Simulation summary

MgO$_{3}$Po [Pnma, #62] by r2SCAN shifted to the HSE06 gap+SOC → refractive index along the a axis at 589 nm 2.37, n (E ∥ b, λ = 589 nm) 2.51, refractive index n$_{c}$ at 589 nm 2.48
NaBe4SbO7 [P63mc] by r2SCAN (remark: signs depend on the cell's orientation) → r$_{33}$^el -0.17 pm/V, r$_{13}$^el 0.09 pm/V, r$_{51}$^el 0.09 pm/V
Ag2Au2Ga [Cmcm] by r2SCAN → PDOS(E$_{F}$) of silver 4d orbitals per eV per atom of Ag 0.064, PDOS(E$_{F}$) of gold 5d orbitals per eV per atom of Au 0.090, PDOS(E$_{F}$) of gallium 4s orbitals per eV per atom of Ga 0.14, PDOS(E$_{F}$) of gallium 4p orbitals per eV per atom of Ga 0.49
I$_{6}$LuNa$_{3}$ [C2, #5] by r2SCAN+rVV10 → energy above hull (E$_{hull}$) 12 meV/atom, cohesive energy E$_{c}$ 3.16 eV/atom, ρ 4.53 g/cm³, DFT+SOC formation energy -1.469 eV/atom
AgAu$_{2}$Ba$_{2}$ [Immm, #71] by r2SCAN → interband ε$_{2}$ at 3 eV 5.9, interband ε$_{2}$ at 5 eV 5.0
C$_{12}$H$_{12}$NaO$_{12}$Y [C222$_{1}$, #20] by r2SCAN+rVV10 → NN H–O separation 0.97 Å, NN H–C separation 1.08 Å, NN C–O separation 1.25 Å, shortest C–C distance 1.38 Å, NN Y–O separation 2.28 Å, NN Na–O separation 2.31 Å
Ag$_{3}$FS [R3, #146] by r2SCAN (remark: signs depend on the cell's orientation) → piezoelectric charge coefficient d11 -17.5 pC/N, piezoelectric charge coefficient d14 27.2 pC/N, piezoelectric charge coefficient d15 -25.4 pC/N, piezoelectric charge coefficient d22 -5.9 pC/N, piezoelectric charge coefficient d31 -22.2 pC/N, piezoelectric charge coefficient d33 28.0 pC/N
CaMgGe2O6 [C2/c] by r2SCAN → formation enthalpy -2.46 eV/atom
Au$_{4}$Mg$_{4}$Sc$_{3}$ [Immm, #71] by r2SCAN → elastic modulus c$_{44}$ 31.7 GPa, elastic modulus c$_{55}$ 33.3 GPa, elastic modulus c$_{66}$ 39.6 GPa
AuPt$_{4}$Zn [P4/mmm, #123] by r2SCAN → density of states at the Fermi energy 0.62 per eV per atom
Pd$_{3}$Se [Cmcm, #63] by r2SCAN → incompressibility 112 GPa
In$_{5}$Si$_{2}$ [R$\bar{3}$m, #166] by r2SCAN → net magnetic moment μ 0.00 μ_B/atom
Ga$_{2}$Pt$_{9}$Zr [P4/mmm, #123] by r2SCAN → NN Pt–Ga separation 2.73 Å, shortest Pt–Pt distance 2.77 Å, NN Zr–Pt separation 2.80 Å
In$_{4}$O$_{14}$Os$_{3}$Tc [R$\bar{3}$m, #166], double counting: following, bands: r2scan, kelvin: 600 by r2SCAN+DMFT at 600 K → magnetic-ion character at the poorer band edge in DMFT, set to 0 if gapless or if a wide band determines the gap 0.00 %
P4/mmm NbIr (110)/Pm$\bar{3}$m BaZrO$_{3}$ (110) interface by r2SCAN+rVV10 with HSE06 band edges (remark: this method failed a lab check: a barrier's change between two metals on one substrate) → electron Schottky barrier 0.536 eV, hole Schottky barrier 4.14 eV
Al$_{3}$Cu$_{2}$ [R$\bar{3}$m, #166] by r2SCAN → spectral width of the hyperbolic regime 0.00 eV, mean interband ε″ (800–2500 nm) 69
B$_{3}$Ca$_{4}$LaO$_{10}$ [Cm, #8], p-type transport by r2SCAN+SOC → S at carrier concentration 1e+18 cm⁻³ and T = 300 K 607 μV K⁻¹, S at carrier concentration 1e+19 cm⁻³ and T = 300 K 409 μV K⁻¹, S at carrier concentration 1e+20 cm⁻³ and T = 300 K 218 μV K⁻¹, S at carrier concentration 1e+21 cm⁻³ and T = 300 K 69 μV K⁻¹
tetragonal CaO$_{3}$Ti perovskite by r2SCAN → formation enthalpy -3.43 eV/atom [observed: CaO3Ti (orthorhombic perovskite, Pnma): formation enthalpy -1660.6 kJ/mol, or -3.4423 eV/atom (298 K)]
BiCl$_{6}$Lu [R$\bar{3}$, #148] by r2SCAN+rVV10 → net magnetic moment μ 0.00 μ_B/atom
KNO3 phase IV [Pnma] by r2SCAN → average phonon frequency of the K atoms 120 cm-1, average phonon frequency of the N atoms 937 cm-1, average phonon frequency of the O atoms 457 cm-1
CoO$_{8}$Pt$_{3}$ [R$\bar{3}$m, #166] by r2SCAN+rVV10 → Néel temperature 16 K, magnetic transition temperature from mean-field theory (MFT) 22 K, paramagnetic Curie–Weiss temperature 15 K, magnon bandwidth W 16 meV, spin-wave velocity along the fastest direction 2.9 km/s, lowest magnon velocity 1.2 km/s
Al$_{2}$Br$_{8}$Ti [Pnnm, #58] by r2SCAN+U+rVV10 → incompressibility 11 GPa
AuCMnY$_{2}$ [P4/mmm, #123] by r2SCAN → interband ε$_{2}$ at 3 eV 8.9, interband ε$_{2}$ at 5 eV 6.2
AuTiF6 [P-1] by r2SCAN+U+rVV10 → mean combined spin moment of each Au atom and the polarization it induces 1 μ_B
Ba$_{2}$La$_{2}$OSb$_{2}$ [I4/mmm, #139] by r2SCAN+rVV10 → interband ε$_{2}$ at 3 eV 7.8, interband ε$_{2}$ at 5 eV 6.5
K3ErSi3O8(OH)2 [Pnma], K on Er's site, in the growth that favours it most by r2SCAN with HSE06 band edges (remark: further charges may be stable) → ΔE$_{f}$(q = -1) with the Fermi energy at the VBM 5.49 eV, ΔE$_{f}$(q = -2) with the Fermi energy at the VBM 8.41 eV
GaRu$_{4}$Ti$_{5}$ [P4/mmm, #123], (110) slab, d$_{slab}$ = 8.7 Å by r2SCAN+SOC → WF 4.63 eV
scheelite-type F$_{4}$SrZn by r2SCAN+U, scaled to measurement → r²SCAN+U emission energy E$_{em}$ of Mn²⁺ 2.16 eV
CeRbSe$_{2}$ [R$\bar{3}$m, #166] by r2SCAN+rVV10 shifted to the HSE06 gap → photon energy hν at the 1 per micron onset of direct absorption 3.18 eV, theoretical absorption onset relative to the band gap 0.15 eV, photon energy hν at the 10 per micron onset of direct absorption 5.05 eV, direct-transition absorption coefficient α(589 nm) 0.00 per μm, photovoltaic efficiency limit of a 0.5 μm film from direct optical transitions 2.2 %
Ti5VC4 [C2/m] by r2SCAN → elastic modulus c$_{11}$ 380 GPa, elastic modulus c$_{12}$ 104 GPa, elastic modulus c$_{13}$ 115 GPa, elastic modulus c$_{22}$ 408 GPa, elastic modulus c$_{23}$ 96.4 GPa, elastic modulus c$_{33}$ 306 GPa
chalcopyrite GeN$_{2}$Zn by r2SCAN → formation enthalpy -0.29 eV/atom
AuCaSi$_{2}$ [P2$_{1}$/m, #11] by r2SCAN → (ρλ)_max (worst transport axis) 70.2 ×10⁻¹⁶ Ω m²